{"formula": "Au2Al2Sn", "sg": "P63/mmc", "xc": "DFT-r2SCAN", "density [g/cm³]": 9.45, "energy above competing phases [meV/atom]": 9, "cohesive energy [eV/atom]": 3.79, "states at Fermi level [per eV per atom]": 0.25}
{"formula": "CsCdSb", "sg": "P4/nmm", "xc": "r²SCAN+rVV10", "density [g/cm³]": 5.67, "energy above competing phases [meV/atom]": -83, "cohesive energy [eV/atom]": 2.17, "states at Fermi level [per eV per atom]": 0.09}
{"formula": "Tl2SnSeS", "sg": "R3m", "xc": "r²SCAN+rVV10", "density [g/cm³]": 7.46, "cohesive energy [eV/atom]": 3.21, "states at Fermi level [per eV per atom]": 0.024}
{"formula": "W2Te3O15", "sg": "P2/c", "xc": "DFT-r2SCAN", "density [g/cm³]": 6.86, "energy above competing phases [meV/atom]": 13, "cohesive energy [eV/atom]": 4.74}
{"formula": "AgCuO2", "sg": "C2/m", "xc": "DFT-r2SCAN", "density [g/cm³]": 7.03, "energy above competing phases [meV/atom]": 28, "cohesive energy [eV/atom]": 3.59}
{"formula": "CsTlMoO4", "sg": "I-4", "xc": "DFT-r2SCAN", "density [g/cm³]": 4.69, "energy above competing phases [meV/atom]": 74, "cohesive energy [eV/atom]": 4.73}
{"formula": "Ag2V2F15", "sg": "P2/m", "xc": "r²SCAN+U", "density [g/cm³]": 2.72, "energy above competing phases [meV/atom]": 73, "states at Fermi level [per eV per atom]": 0.09}
{"formula": "double perovskite Ca2ScSbO6", "xc": "DFT-r2SCAN", "density [g/cm³]": 4.68, "energy above competing phases [meV/atom]": -54, "cohesive energy [eV/atom]": 5.74}
{"formula": "LuTc2Si2", "sg": "I4/mmm", "xc": "DFT-r2SCAN", "density [g/cm³]": 8.52, "energy above competing phases [meV/atom]": 89, "cohesive energy [eV/atom]": 5.86, "states at Fermi level [per eV per atom]": 0.86}
{"formula": "Cs2LiCo(CN)6", "sg": "Fm-3m", "case": "spin-unpolarized", "xc": "r²SCAN+rVV10", "density [g/cm³]": 2.90, "cohesive energy [eV/atom]": 5.47}
{"formula": "PaON", "sg": "F-43m", "xc": "DFT-r2SCAN", "density [g/cm³]": 11.01, "energy above competing phases [meV/atom]": 14, "cohesive energy [eV/atom]": 7.68}
{"formula": "Ni2As", "sg": "P4/nmm", "xc": "DFT-r2SCAN", "density [g/cm³]": 8.61, "cohesive energy [eV/atom]": 4.27, "states at Fermi level [per eV per atom]": 0.90}
{"formula": "Rb2Zn3Te4", "sg": "Ibam", "xc": "r²SCAN+rVV10", "density [g/cm³]": 5.03, "cohesive energy [eV/atom]": 2.68}
{"formula": "CaMn2Si2C", "sg": "P4/mmm", "xc": "DFT-r2SCAN", "density [g/cm³]": 4.21, "energy above competing phases [meV/atom]": 133, "cohesive energy [eV/atom]": 4.52, "states at Fermi level [per eV per atom]": 0.44}
{"formula": "BaRh2Pb", "sg": "R-3m", "xc": "DFT-r2SCAN", "density [g/cm³]": 10.25, "cohesive energy [eV/atom]": 4.24, "states at Fermi level [per eV per atom]": 0.54}
{"formula": "Ag3O2", "sg": "Immm", "xc": "DFT-PBEsol", "density [g/cm³]": 8.60, "states at Fermi level [per eV per atom]": 0.47}
{"formula": "TlLaTe4", "sg": "P4/nbm", "xc": "r²SCAN+rVV10", "density [g/cm³]": 6.79, "energy above competing phases [meV/atom]": 23, "cohesive energy [eV/atom]": 3.67}
{"formula": "Na2Ca3V2F12", "sg": "Cm", "xc": "r²SCAN+U", "density [g/cm³]": 3.13}
{"formula": "La2ScGa3", "sg": "P63/mmc", "xc": "DFT-r2SCAN", "density [g/cm³]": 6.26, "cohesive energy [eV/atom]": 4.05, "states at Fermi level [per eV per atom]": 0.397}
{"formula": "cubic Laves phase HfCo2", "xc": "DFT-r2SCAN", "density [g/cm³]": 12.04, "cohesive energy [eV/atom]": 5.55, "states at Fermi level [per eV per atom]": 0.43}
{"formula": "cerussite (PbCO3)", "sg": "Pnma", "xc": "DFT-r2SCAN", "density [g/cm³]": 6.58, "energy above competing phases [meV/atom]": -75, "cohesive energy [eV/atom]": 5.28, "measured": "density = 6.58 g/cm³ (cerussite), cohesive energy = 2358.3 kJ/mol (298.15 K, atomisation enthalpy at 298 K)"}
{"formula": "CsInSn2S6", "sg": "P-31m", "xc": "DFT-PBE", "density [g/cm³]": 3.54, "energy above competing phases [meV/atom]": -36, "cohesive energy [eV/atom]": 3.43, "measured": "CsInSn2S6 (trigonal): density = 3.681 g/cm³ (calculated from X-ray cell)"}
{"formula": "SeBr2", "sg": "Pbcn", "xc": "r²SCAN+rVV10", "density [g/cm³]": 4.50, "energy above competing phases [meV/atom]": 58, "cohesive energy [eV/atom]": 1.96}
{"formula": "Ir2O2(BO3)", "sg": "C2/c", "xc": "DFT-PBEsol", "density [g/cm³]": 10.26, "states at Fermi level [per eV per atom]": 0.49}